Simulation summary

* Cu3Nb2O8 (P-1, no. 2): r2SCAN cell volume V (13 atoms) 149.8 Å³, volume per atom 11.52 Å³